[HSE06 hybrid DFT] CoBi12O20 sillenite: largest sphere-integrated Co moment magnitude = 3.07 μ_B, largest sphere-integrated O moment magnitude = 0.36 μ_B
[HSE06 hybrid DFT] MgTiMoP3O12 in R3c: largest sphere-integrated Mo moment magnitude = 1.64 μ_B